compound & space group & theory & remark & result \\
\hline
Ba3GeSe4 & Pmn21 & r²SCAN+rVV10 & - & volume per atom 34 Å³/atom \\
Rb$_3$AuCl$_2$ & I4/mmm, No. 139 & r²SCAN + SOC & - & spin-orbit-induced spin splitting in the valence band 0.00 meV; valence-band spin-splitting strength α$_v$ 0.00 eV Å; SOC-induced conduction-band spin splitting 0.00 meV; conduction-band spin-splitting constant α 0.00 eV Å \\
glassy Ga$_{0.1}$As$_{0.16}$Te$_{0.74}$ & - & r²SCAN+rVV10 & a learned potential made the glass; this method failed its lab check; its conductivities tend to be low & thermal conductivity (Allen-Feldman, 600 K) 0.132 W m⁻¹ K⁻¹ \\
amorphous Zn54Ge30Sn16 oxide & - & r²SCAN+rVV10 & a learned potential made the glass & density d 5.41 g/cm3 \\